First-principles data

hexagonal close-packed tantalum metal
functional: PBEsol
unit cell volume: 36.28 Å³
number of atoms in the cell: 2

RuInNiLaO6 (space group P4/nmm)
functional: r²SCAN+U
conventional cell volume (Z = 2): 240.4 Å³

Zn4Se3Cl2 (space group I-4m2)
functional: r²SCAN+rVV10
unit cell volume (Z = 2): 412.2 Å³

Pd2ZrP2 (space group P-3m1)
functional: r2SCAN
conventional cell volume: 82.80 Å³
number of formula units Z: 1
volume per atom: 16.56 Å³

Mg4GeSe3S2 (space group Cm)
functional: PET-OMAD-S (machine-learned potential)
cell volume (20 atoms): 388.9 Å³

rock-salt tin(II) sulfide (space group Fm-3m)
functional: r2SCAN
unit cell volume: 196.4 Å³
number of formula units Z: 4
volume per atom: 24.55 Å³

c-boron nitride
functional: SevenNet-l3i5 (machine-learned potential)
unit cell volume: 47.36 Å³
number of formula units Z: 4

CrNi8Ge8Te7O48 (space group P312)
functional: r²SCAN+U
cell volume V: 754.6 Å³
number of formula units Z: 1

WCaF6 (space group Fm-3m)
functional: PBEsol
unit cell volume: 590.5 Å³
number of atoms in the cell: 32
volume per atom: 18.45 Å³

TiV3O8 (space group Cc)
functional: r²SCAN+U
unit cell volume (Z = 4): 556.3 Å³
volume per atom: 11.59 Å³

Ba2HfOS3 (space group Immm)
functional: HSE06
volume of the unit cell: 338.2 Å³
number of formula units Z: 2

MoW3B8 (space group P3m1)
functional: SevenNet-l3i5 (machine-learned potential)
conventional cell volume: 111.4 Å³
number of formula units Z: 1

Ru3AgNi2Pt2 (space group P1)
functional: r2SCAN
conventional cell volume (Z = 2): 218.3 Å³

BiNaCs2F6 (space group P4/mmm)
functional: AM05
unit-cell volume: 208.9 Å³
number of formula units Z: 1

Ti2TcCo (space group Fm-3m)
functional: r2SCAN
unit-cell volume: 222.6 Å³
number of atoms in the cell: 16

LiMgBi (space group Cmcm)
functional: rev-vdW-DF2
volume of the unit cell: 301.9 Å³
number of atoms in the cell: 12